Calculated properties

Within r2SCAN meta-GGA, AuCu3-type YbSn3 is found to have a field gradient Vzz (Yb) of 0.00 ×10²¹ V/m², a field gradient Vzz (Sn) of 14.3 ×10²¹ V/m² and a field gradient's asymmetry (Sn) of 0.00.